Q: What does DFT-r2SCAN give for MgSc8(SH)6S10 (C2)?
A: The magnetic moment per formula unit is 0.00 μB.

Task: estimate the DFT-PBE result for RhCo (P-6m2).
Answer: total magnetization 2.44 μB per formula unit

Q: What does SCAN give for CrMnAs2 (Pmc21)?
A: The total spin moment per formula unit is 4.47 μB.

Q: What does DFT-r2SCAN give for TlAg2Ga3Al4Se12 (P21)?
A: The magnetic moment is 0.00 μB per formula unit.

Q: What does r2SCAN+U give for Cr3VO8 (Immm)?
A: The net magnetic moment is 7.00 μB per formula unit.

Q: What does r2SCAN+U+rVV10 give for MnF4 (C2/c)?
A: The total magnetic moment is 0.00 μB/formula unit.

Task: estimate the vdW-DF-C09 result for Sr4TiCoO8 (Cmmm) (remark: other calculations of this phase find no net moment).
Answer: magnetic moment 1.00 μB per formula unit

Q: What does DFT-r2SCAN give for ZnPd3O7 (P-1)?
A: The magnetic moment is 0.00 μB per formula unit.

Task: estimate the DFT-r2SCAN result for Mg3Pt5B (Pmc21).
Answer: magnetic moment 0.00 μB per formula unit

Task: estimate the r2SCAN+rVV10 result for Li2SnS3 (C2/c).
Answer: net magnetic moment 0.00 μB per formula unit

Task: estimate the DFT-HSE06 result for Cs4ZnSnBi2Te2 (C2).
Answer: net magnetic moment 0.00 μB/formula unit

Task: estimate the DFT-PBE result for TlFe(SeO3)2 (R3).
Answer: net magnetic moment 0.00 μB per formula unit

Q: What does DFT-r2SCAN give for KNiGa8 (Fm-3m)?
A: The magnetic moment is 0.00 μB per formula unit.

Q: What does DFT-r2SCAN give for Tc7Ge (P-6m2)?
A: The magnetic moment is 0.00 μB per formula unit.

Task: estimate the r2SCAN+rVV10 result for Cs2Mn3S4 (Ibam).
Answer: magnetic moment per formula unit 0.00 μB

Task: estimate the DFT-r2SCAN result for TiVSi4 (P4/mmm).
Answer: total spin moment 0.00 μB/formula unit

Task: estimate the DFT-r2SCAN result for Ca4Hf4O11 (Pm).
Answer: magnetic moment per formula unit 0.00 μB

Q: What does HSEsol give for CuBe2GaTe4 (I-42m)?
A: The total magnetization is 0.00 μB per formula unit.

Task: estimate the DFT (LDA) result for LaVS4 (P2/m) (remark: another spin order may be lower).
Answer: net magnetic moment 1.83 μB/formula unit

Q: What does DFT-r2SCAN give for Ca2Pt2Ge (C2/c)?
A: The M_tot per f.u. is 0.00 μB.

Task: estimate the DFT-r2SCAN result for Yb6Cu22Zn (Immm).
Answer: net magnetic moment 0.00 μB/formula unit

Task: estimate the DFT-r2SCAN result for CaNi2Si (P63/mmc).
Answer: total magnetic moment 0.00 μB per formula unit

Q: What does r2SCAN+rVV10 give for GaZrSe (P4/nmm)?
A: The total spin moment per formula unit is 0.00 μB.

Q: What does DFT-HSE06 give for CuZn2GaS4 (I-42m)?
A: The net magnetic moment is 0.00 μB per formula unit.

Task: estimate the r2SCAN+U+rVV10 result for Cs2InVBr6 (Fm-3m).
Answer: M_tot per f.u. 0.00 μB

Task: estimate the DFT-r2SCAN result for Rb10Pt9S14 (R3m).
Answer: total magnetization 0.00 μB per formula unit

Q: What does DFT-r2SCAN give for CrPd6Pt (P4/mmm)?
A: The net moment per formula unit is 0.00 μB.

Q: What does DFT-r2SCAN give for Na6BiTeF (Cmcm)?
A: The magnetic moment is 0.00 μB per formula unit.

Q: What does DFT-r2SCAN give for TaNi8Rh6 (P-1)?
A: The M_tot per f.u. is 8.69 μB.

Q: What does DFT-r2SCAN give for Sc2ZrGe2 (P4/mbm)?
A: The net magnetic moment is 0.00 μB per formula unit.

Task: estimate the r2SCAN+rVV10 result for TlCuS (P4/nmm).
Answer: net magnetic moment 0.00 μB/formula unit

Q: What does DFT-r2SCAN give for Mg11Cu4In9 (Cmmm)?
A: The M_tot per f.u. is 0.00 μB.